Simulation summary

We ran PBEsol+DMFT on Mo1 Si2 Ta2 in P4/mbm, #127 and found that its linear specific heat coefficient γ is 7.540 mJ/(mol K²).